Simulation summary

W2Fe3Si (P63/mmc); PBEsol+DMFT; electronic heat capacity coefficient γ: 50.058 mJ/(mol K²)
Ir2CoScB2 (#66); PBEsol+DMFT; electronic heat capacity coefficient γ: 6.726 mJ/(mol K²)
Mg2Ni10As3P (C2); PBEsol+DMFT; electronic heat capacity coefficient γ: 34.80 mJ/(mol K²)
neodymium copper oxide (Nd2CuO4) (#139), under 6 GPa pressure; PBEsol+DMFT; electronic heat capacity coefficient γ: 2.975 mJ/(mol K²)